Computed values

Calculations on Sr3MnTa2O9 (P-3m1) with r2SCAN+U yield an energy offset ΔE to the next same-spin valence band of 0.00 eV.
With r2SCAN+U, we obtain for ZnMn3O6 (P21/c) an energy offset ΔE to the next same-spin valence band of 0.00 eV.